Calculated properties

Compound  Symmetry  Case  Functional  Remark  Result  measured
Ti3Au2In intermetallic  P4/mmm, tetragonal  -  DFT (r2SCAN)  -  volume 17.7 Å³/atom  -
BaCaPtGa intermetallic  Amm2, orthorhombic  -  DFT (r2SCAN)  -  elastic constant (C44) 16.3 GPa; elastic constant (C55) 14.6 GPa; elastic constant (C66) 17.5 GPa  -
CsDyCdSe3  Cmcm  on the r2SCAN+rVV10 structure  HISS  4f levels left out  calculated band gap 3.47 eV  band gap = 2.51 eV (single crystal, (001) face)
calcium nickel oxide (CaNi2O4)  Pbcm, orthorhombic  -  r²SCAN+U  -  magnetisation 0.33 T  -
NaGdP2S6  P-1, triclinic  -  DFT (r2SCAN)  -  mean Bader basin volume (Na) 10.4 Å³; mean Bader basin volume (Gd) 16.8 Å³; mean Bader basin volume (P) 10.6 Å³; mean Bader basin volume (S) 30.3 Å³  -
calcium rhodium phosphide (CaRh5P3)  Cmcm, orthorhombic  -  r²SCAN+DMFT at 600 K with a fixed double counting  -  magnetic ions' share of the states at the poorer edge of the gap by DMFT, taken as 0 if there is no gap or a wide band sets it 0.00 %  -
amorphous Hf0.6La0.4O1.8 on Ge  -  -  r²SCAN with hybrid band edges  a learned potential made the glass; this method failed its lab check  electron barrier 2.794 eV; hole barrier 2.423 eV  -
Co4Ni3Ag intermetallic  P2/m, monoclinic  neutral antisite Ag on the Co sublattice (next to 4 Ag, 6 Co and 2 Ni), 32-atom cell  DFT (r2SCAN)  -  density of states within about 0.4 eV of the Fermi level 0.859 states/eV per atom; spin polarisation near the Fermi level -68.65 %; net spin moment of the cell 36.51 μB; largest spin moment on one atom 2.039 μB  -
rubidium scandium fluoride (RbScF4)  Cmcm, orthorhombic  -  DFT (r2SCAN)  -  r2SCAN gap without the coupling 6.91 eV  -
Sc3TiNi8 intermetallic  R3m, rhombohedral  -  DFT (r2SCAN)  -  shear modulus 78.6 GPa; Young's modulus 204 GPa; Poisson ratio 0.30; density 6.89 g/cm³; hydrostatic bulk modulus 166 GPa; universal anisotropy index 0.23  -
sodium lithium cobalt bromide (Na3Li3CoBr8)  R-3m, rhombohedral  -  r²SCAN+U+rVV10  -  nearest neighbours (Co–Br) 2.64 Å; nearest neighbours (Li–Br) 2.74 Å; nearest neighbours (Na–Br) 2.89 Å  -
LiSiNO  Pmmn, orthorhombic  on the lattice of LiTiNO  DFT (LDA)  -  mean electronic relative permittivity 4.524; long-wavelength refractive index (mean over directions) 2.127  -
CaPdAsO6  P312, trigonal  -  DFT (r2SCAN)  -  volume 12.1 Å³/atom  -
Ba2SnTe3  P-3m1  -  r²SCAN+rVV10  without LO-TO splitting  highest zone-center phonon frequency 130 cm-1  -
Mg5Ag4In intermetallic  P4/mmm, tetragonal  -  DFT (r2SCAN)  -  unscreened plasma energy of free electrons 7.41 eV; least unscreened plasma energy over polarisations 6.69 eV; lowest plasmon 8.87 eV; plasmonic quality −ε1/ε2 at 633 nm 1.5; sunlight absorbed by an opaque piece 16 %; daylight through a 10 nm film 23 %  -
Sr2Ir3CuGa4 intermetallic  P-4m2, tetragonal  -  DFT (r2SCAN)  -  bulk modulus 111 GPa  -